Calculated properties

* hexagonal boron nitride (0001)/cubic silicon(111): r2SCAN+rVV10 shortest distance across 3.01 Å